Simulation summary

- Se6TeTi2 (C2/m): r2SCAN+rVV10 mean onsite force constant of the titanium atoms 104 N/m, mean onsite force constant of the tellurium atoms 134 N/m, mean onsite force constant of the selenium atoms 99 N/m
- IrTa2Ti (Ama2): r2SCAN DOS(E_F) 0.63 per eV per atom
- Al6As5Bi2Ga (R3m): r2SCAN softest optical mode frequency at q = 0 (negative if unstable) 27.45 cm^-1, average κ_L at 300 K 17.89 W m⁻¹ K⁻¹, 300 K lattice thermal conductivity (LTC) transverse to the c axis 23.43 W m⁻¹ K⁻¹, c-axis phonon thermal conductivity κ_ph at T = 300 K 6.811 W m⁻¹ K⁻¹, average κ_L at 300 K (isotopically pure) 17.95 W m⁻¹ K⁻¹
- BiIO4 (Pca21), Zr_Bi defect: r2SCAN+rVV10 with HSE06 band edges zero-phonon transition energy for hole capture by the q = -1 defect 1.90 eV, relaxation energy E_rel (hole capture, initial charge -1) 0.80 eV, ⟨ħω⟩ (h⁺ capture, initial q = -1) 47 meV, lower limit of the Huang-Rhys parameter for hole capture at q = -1 16.8, classical barrier for nonradiative hole capture in charge state -1 0.38 eV, PL peak position for radiative hole capture by the -1 charge state 1.11 eV